{"formula": "zincblende InP", "case": "O substituting for P", "xc": "HSE", "remark": "shallow levels aren't counted", "highest stable charge [e]": 1, "lowest stable charge [e]": 0}
{"formula": "wurtzite ZnO", "sg": "#186", "case": "vacancy–N defect pair (V_Zn–N_O)", "xc": "HSE", "remark": "N_O–v_Zn(+3) can rearrange into a lower defect; N_O–v_Zn can rearrange into a lower defect; shallow levels aren't counted", "highest stable charge [e]": 3}